Computed values

formula; space group; method; acoustic phonons' share of the electrons' resistance, to the nearest 5% [%]; momentum relaxation time of electrons [fs]; electron mobility from full matrix elements, along the best axis [cm²/(V s)]; size of the Seebeck coefficient with 10¹⁸ electrons per cm³, by that model [μV/K]; electrons' density-of-states mass on HSE06's bands [mₑ]; weighted electron mobility, the mobility times the density-of-states mass to the power 3/2 [cm²/(V s)]
CdSc2O4; Fd-3m; PBEsol, with HSE06's band energies; 0.00; 44; 190; 320; 0.39; 47